Calculated properties

Nb3Ga/In2AsP(001) stack
functional: r²SCAN
specific interfacial energy: -0.23 J/m^2

Pd2Ga/InAlAs2(001) stack
functional: r²SCAN
specific interfacial energy: 0.85 J/m^2

Hf2Ni/AlN(10-10) stack
functional: r²SCAN
specific interfacial energy: 1.28 J/m^2

Zr3In/CdZnTe2(110) stack
functional: r²SCAN
specific interfacial energy: -0.09 J/m^2

NiSb/SiGe(100) stack
functional: r²SCAN
specific interfacial energy: 0.75 J/m^2

YRh/AlSb(001) stack
functional: r²SCAN
specific interfacial energy: 0.11 J/m^2

RhGe on β-Ga2O3(001)
functional: r²SCAN
specific interfacial energy: 1.82 J/m^2

AuPb2/4H-SiC(000-1) stack
functional: r²SCAN
specific interfacial energy: 1.83 J/m^2

Rh3Se8/3C-SiC(110) stack
functional: r²SCAN
specific interfacial energy: 1.68 J/m^2

TaPt3 on H-terminated diamond(111)
functional: r²SCAN
specific interfacial energy: 1.10 J/m^2

PtSi/Si(100) stack, with interfacial Te
functional: r²SCAN
specific interfacial energy: 0.83 J/m^2

IrSi/Si(100) stack, with interfacial F
functional: r²SCAN
specific interfacial energy: 0.62 J/m^2

HfRh/β-Ga2O3(001) stack
functional: r²SCAN
specific interfacial energy: -1.99 J/m^2

PtGe/AlN(10-10) stack
functional: r²SCAN
specific interfacial energy: 1.89 J/m^2

Mo3Ge/ZnO(10-10) stack
functional: r²SCAN
specific interfacial energy: 1.50 J/m^2

ZrNi2Ga/c-BN(001) stack
functional: r²SCAN
specific interfacial energy: 3.57 J/m^2